- Ru2B3 on an α-Ga2O3(0001) substrate: r2SCAN with HSE06 band edges (remark: this method failed its lab check) Schottky barrier Φn 1.04 eV, Schottky barrier Φp 3.58 eV
- 1L-SnS2 in contact with Ag(100): r2SCAN+rVV10 with HSE06 band edges (remark: this method failed a lab check: a barrier's change between two contacts, against spectra) Schottky barrier Φn 0.142 eV, Schottky barrier Φp 2.321 eV
- TaNi2Ga on a GaN(000-1) substrate: r2SCAN with HSE06 band edges (remark: this method failed its lab check) Schottky barrier Φn 0.77 eV, Schottky barrier Φp 2.38 eV
- CaPb3 on a ZnO(0001) substrate: r2SCAN with HSE06 band edges (remark: this method failed its lab check) Schottky barrier Φn -0.22 eV, Schottky barrier Φp 2.72 eV
- a-Al0.9Mg0.1O1.45/SiGe stack: r2SCAN with hybrid band edges (remark: a learned potential made the glass; this method failed its lab check) conduction band lineup (Al0.9Mg0.1O1.45 measured from SiGe) 1.833 eV, valence band lineup (SiGe measured from Al0.9Mg0.1O1.45) 4.37 eV
- film of Ni(001) on Zr-ended orthorhombic perovskite-structured SrZrO3(101): r2SCAN+rVV10 with HSE06 band edges Schottky barrier Φn 2.27 eV
- Ru2P on a GaAs(001) substrate: r2SCAN with HSE06 band edges (remark: this method failed its lab check) Schottky barrier Φn 0.60 eV, Schottky barrier Φp 0.63 eV
- ZrGe2 on a SiGe(001) substrate: r2SCAN with HSE06 band edges Schottky barrier Φn 0.59 eV, Schottky barrier Φp 0.44 eV
- Fm-3m Pt(100) on Pm-3m BaSnO3(100): r2SCAN+rVV10 with HSE06 band edges (remark: this method failed a lab check: a barrier's change between two metals on one substrate) Schottky barrier Φn 0.580 eV, Schottky barrier Φp 2.00 eV
- rhombohedral PdCoO2(0001) on top of cubic In2O3(100), lattice match 2: r2SCAN+rVV10 with HSE06 band edges (remark: this method failed a lab check: a barrier's change between two metals on one substrate) Schottky barrier Φn -0.0224 eV, Schottky barrier Φp 2.63 eV
- AuCu on an AlN(10-10) substrate: r2SCAN with HSE06 band edges (remark: this method failed its lab check) Schottky barrier Φn 3.19 eV, Schottky barrier Φp 2.42 eV
- fcc Ni(110) on top of hexagonal MoTe2(0001): r2SCAN+rVV10 with HSE06 band edges (remark: this method failed a lab check: a barrier's change between two metals on one substrate) Schottky barrier Φn 0.46 eV, Schottky barrier Φp 0.75 eV [measured: Ni on MoTe2: Schottky barrier for electrons 100 meV (exfoliated channel, flat-band condition, thermionic emission), Schottky barrier for holes 0.47 eV (9 nm thick flake, FET transfer characteristics)]
- cubic CoSi(110) on top of cubic C(110): r2SCAN+rVV10 with HSE06 band edges (remark: this method failed a lab check: a barrier's change between two metals on one substrate) Schottky barrier Φn 4.28 eV, Schottky barrier Φp 1.03 eV
- film of Nb(110) on orthorhombic perovskite-structured YAlO3(001): r2SCAN+rVV10 with HSE06 band edges Schottky barrier Φn 2.75 eV
- hexagonal MoP(10-11) on top of cubic Mg3NF3(100): r2SCAN+rVV10 with HSE06 band edges (remark: this method failed a lab check: a barrier's change between two metals on one substrate) Schottky barrier Φn 2.34 eV, Schottky barrier Φp 3.14 eV
- film of CuZn(110) on scheelite-structured PbWO4(001): r2SCAN+rVV10 with HSE06 band edges Schottky barrier Φn 1.24 eV